{"compound": "Ca4PrO(BO3)3", "space_group": "Cm, #8", "method": "HSE06+D3", "remark": "4f levels left out", "calculated E_gap [eV]": 6.21}
{"compound": "Ta12WO33", "space_group": "C2, #5", "method": "r2SCAN", "electron effective mass along b [mₑ]": 0.43, "effective electron mass at 9° to the ab-plane normal [mₑ]": 1.1, "me* (9° from [100]) [mₑ]": 1.9}
{"compound": "RbKGe2Br6", "space_group": "C2/c, #15", "method": "r²SCAN+rVV10", "energy above the hull (EAH) [meV atom⁻¹]": 50, "energy of cohesion [eV per atom]": 3.00, "theoretical density [g/cm3]": 3.30}
{"compound": "In", "space_group": "P63/mmc", "method": "r2SCAN", "real part of the dielectric constant at a wavelength of 633 nm": -44, "imaginary permittivity ε″ at 633 nm": 13}
{"compound": "CaHfTi2O7", "space_group": "P-1, #2", "system": "Nb_Hf, site 2i at 0.5 0.76 0.97", "method": "r²SCAN with HSE06 band edges", "donor level (+1/0) above Ev [eV]": 3.92, "donor level (+1/0) below Ec [eV]": 0.71}
{"compound": "PdGeF6", "space_group": "P-31c, #163", "method": "r2SCAN", "electron effective mass in the ab plane [mₑ]": 25}
{"compound": "weberite-type Ca2Sb2O7", "system": "Vac_Sb, site 4d at 0.25 0.25 0.75", "method": "r²SCAN with HSE06 band edges", "number of singly occupied orbitals in the -1 charge state": 0.00, "number of singly occupied orbitals in the -2 charge state": 1, "number of singly occupied orbitals in the -4 charge state": 1, "number of singly occupied orbitals in the -5 charge state": 0.00}
{"compound": "Sr2ScF7", "space_group": "P21/c", "method": "r2SCAN", "average net Bader charge per Sr atom [e]": 1.74, "average net Bader charge per Sc atom [e]": 2.24, "average net Bader charge per F atom [e]": -0.82}
{"compound": "W4Mo3", "space_group": "I4/mmm, #139", "method": "PBEsol+DMFT", "maximum long-time d-shell magnetic moment in the paramagnetic phase [Bohr magnetons]": 0.048, "max. d-shell μ_inst [Bohr magnetons]": 1.732, "QP mass enhancement": 1.044}
{"compound": "CaMnGe2O7", "space_group": "C2, #5", "method": "r²SCAN + SOC", "spin-only saturation magnetization μ₀M_s [T]": 0.27}
{"compound": "Cu3GeSe4", "space_group": "I-42m", "method": "r2SCAN", "unscreened plasma energy of the conduction electrons [eV]": 3.01, "first (lowest) plasmon energy [eV]": 17.04, "solar absorptance of an opaque sample [%]": 68, "light transmittance τv of a 10 nm layer [%]": 63, "width of the hyperbolic region [eV]": 0.00, "interband ε2 averaged over 800–2500 nm": 6.6}
{"compound": "Na2GeS3", "space_group": "P21/c", "method": "r²SCAN+rVV10", "theoretical density [g/cm3]": 2.61, "formation energy with respect to competing phases [meV atom⁻¹]": -10, "energy of cohesion [eV per atom]": 3.59, "expt.": "density 2.6 g/cm³ (monoclinic, calculated from lattice parameters, X-ray)"}
{"compound": "NiPd2", "space_group": "I4/mmm, #139", "method": "r²SCAN + SOC", "orbital magnetic moment of nickel with spins along c [Bohr magnetons]": 0.064, "Ni orbital magnetic moment (spin quantization axis along a) [Bohr magnetons]": 0.078, "Pd orbital magnetic moment (spin quantization axis along a) [Bohr magnetons]": 0.031}
{"compound": "ErBiO3", "space_group": "R3c, #161", "system": "Zr_Er", "method": "the study of a defect in HSE06 (with r²SCAN's lattice and size correction)", "remark": "4f levels left out", "acceptor transition level of the defect above the valence band maximum (HSE06) [eV]": 3.52, "deepest defect transition level measured from the nearer of the VBM and CBM (HSE06) [eV]": 0.89, "dopant donor level below the CBM (HSE06) [eV]": 0.89}
{"compound": "Ba2AgPuO6", "space_group": "I4/m, #87", "method": "r2SCAN", "calculated E_gap [eV]": 1.26}
{"compound": "AcRhH6", "space_group": "R-3m", "system": "-3% biaxial strain in the (0001) plane, other dimensions held", "method": "HSE06", "lowest optical-branch frequency at the BZ center (negative for an imaginary mode) [1/cm]": 98.93}